Calculated properties

Ru4KO8 (space group I4/m); DFT (r2SCAN); density 6.17 g/cc; formation energy ΔE_cp relative to the most competing phases -36 meV atom⁻¹; cohesive energy 5.00 eV/atom; total DOS at the Fermi energy 0.30 per eV per atom
chalcopyrite copper aluminum diselenide (space group I-42d); HSE06 under pressure (with r2SCAN's cells and pressures); volume deformation potential a_V of the HSE06 gap -4.72 eV; HSE06 volume deformation potential of the minimum direct band gap -4.72 eV
Al2GaAs3 (space group I-4m2); DFT (PBEsol); lowest optical-branch frequency at the BZ center (negative for an imaginary mode) 78.12 cm^-1; mean phonon thermal conductivity κ_ph at a temperature of 300 K 35.91 W/(m·K); phonon thermal conductivity perpendicular to the c-axis at 300 K 39.94 W/(m·K); mean κ_lat of the monoisotopic crystal at T = 300 K 36.25 W/(m·K)
lead selenide (PbSe), nanosheet, bilayer, 180° twist, Pb above a hollow site; rev-vdW-DF2; computed minimum direct band gap 0.594 eV